HSE06 hybrid DFT gives NiRu3Mo2 [No. 156] a unit cell volume of 81.26 Å³, a number of atoms in the cell of 6 and a volume per atom of 13.54 Å³.
DFT (PBE) gives CrSr3N3 [No. 176] a unit cell volume of 278.6 Å³ and a number of formula units Z of 2.